- DyCu2P2 (P-3m1, #164): r2SCAN (remark: 4f moments left out) total spin moment per formula unit 0.00 μB
- Sr2GeTcO6 (Fm-3m): r2SCAN total spin moment per formula unit 0.00 μB